DFT results

GeNiPd in P4/nmm, No. 129 (under uniaxial strain of -0.5% in the [001] direction) was studied in DFT (PBEsol), where its (ρλ)_c equals 30.38 10⁻¹⁶ Ω m², its strain-induced change in total energy equals 0.216 meV atom⁻¹ and its tension-positive uniaxial stress equals -1.097 GPa.
Within r2SCAN+rVV10, BiGaS<sub>5</sub>Ti in P-1, No. 2 is found to have a formation energy from the elements of -0.84 eV per atom.
As<sub>7</sub>Ga<sub>8</sub>P in F-43m, No. 216 was studied in r2SCAN+SOC, where its split-off energy Δ<sub>so</sub> equals 0.30 eV, its hole-band spin splitting equals 0.00 meV and its CB spin splitting equals 0.00 meV.
Within r2SCAN+rVV10, ErS<sub>8</sub>Tb<sub>3</sub>Tl<sub>4</sub> in R-3m, No. 166 (remark: 4f levels left out) is found to have an E_above_hull of 1 meV atom⁻¹, a density of 6.94 g/cm3 and a formation energy per atom including spin-orbit coupling of -1.699 eV per atom.
rutile O<sub>2</sub>Sn was studied in DFT (r2SCAN), where its total magnetic moment per atom equals 0.00 Bohr magnetons per atom.
The (001) surface of Nb2S in Fmm2 was studied in r2SCAN+D4, where its surface formation energy equals 1.91 J/m^2.
Within DFT (r2SCAN), a (110)-oriented BPt<sub>2</sub> surface in Pnnm, No. 58 is found to have a surface formation energy of 1.57 J/m^2.
Within DFT (r2SCAN), Hf<sub>6</sub>In<sub>2</sub>Ru in P-62m, No. 189 is found to have a Fermi-level DOS including spin-orbit effects of 0.98 per eV per atom.
As measured, Mg5Si2O8F2 (P21/c) has a density of 3.136 g/cm³ (chondrodite, 298 K, X-ray diffraction). Mg5Si2O8F2 in P21/c was studied in DFT (r2SCAN), where its density equals 3.21 g/cm3, its energy above the convex hull of competing phases equals -3 meV atom⁻¹ and its cohesive energy equals 5.72 eV per atom.
Ca<sub>2</sub>H<sub>7</sub>Rb<sub>3</sub> in I4/mmm, No. 139 was studied in DFT (r2SCAN), where its E_above_hull equals 6 meV atom⁻¹, its cohesive energy equals 2.36 eV per atom and its density equals 2.37 g/cm3.
Within PBEsol+D3(BJ), C<sub>5</sub>H<sub>8</sub>BrIN<sub>2</sub>OTe in P-1, No. 2 (remark: doubtful: it includes the strain energy of another functional's geometry) is found to have a formation energy from the elements of -0.30 eV per atom.
Within HLE17, CsNaInBi in R3m is found to have a reciprocal of the direction-averaged inverse hole effective mass of 0.517 mₑ.
At<sub>2</sub>Ge in R-3m, No. 166 was studied in r2SCAN+rVV10, where its electron eff. mass (ab plane) equals 0.16 mₑ and its electron effective mass along c equals 0.53 mₑ.
A neutral O vacancy (V<sub>O</sub>) in IrO<sub>4</sub>Ru in Cmmm, No. 65 (O-rich chemical potentials, position 4i, (x, y, z) = (0, 0.31, 0)) was studied in DFT (r2SCAN), where its defect formation energy equals 3.81 eV.
Within r2SCAN+rVV10, Pbcn divanadium carbide (111) on top of P2<sub>1</sub>/c hafnium oxide (11-1) is found to have a shortest nearest-neighbour distance across the interface of 1.81 Å and an interface dipole potential of -0.0414 eV.
O<sub>5</sub>UW in P222<sub>1</sub>, No. 17 was studied in r2SCAN+U, where its mean U Bader volume equals 15.2 Å3, its mean W Bader volume equals 10.4 Å3 and its mean O Bader volume equals 14.5 Å3.